Simulation summary

ScZrTiB6 in P-6m2, spin-orbit: if heavy; phonons alone in r2SCAN, at 300 K; resistivity due to electron-phonon scattering at 300 K: 7.20 uOhm cm; electron mean free path λ at 300 K (r2SCAN, with any SOC correction): 20.8 nm